Computed values

We ran r2SCAN on the bismuth scandium uranium oxide BiScUO6 (space group P-31c) and found that its V/N is 14 Å³ per atom.
When intermetallic PmPd2Pb (space group Fm-3m) is calculated with r2SCAN, the V/N is 21 Å³ per atom.
When Sc4GaTe2Se (space group P2/m) is calculated with r2SCAN, the V/N is 23 Å³ per atom.
When Sc2Tl (space group P63/mmc) is calculated with r2SCAN, the V/N is 23 Å³ per atom.
When the magnesium cadmium mercury telluride MgCdHgTe3 (space group Imm2) is calculated with PBEsol, the V/N is 34 Å³ per atom.
We ran r2SCAN on intermetallic Ba4Sr6PdPt (space group Pmmm) (1:1 superlattice) and found that its V/N is 51 Å³ per atom.
We ran PET-OMat-S (machine-learned potential) on Sc2SbBi (space group P63/mmc) (at 1 GPa) and found that its V/N is 26 Å³ per atom.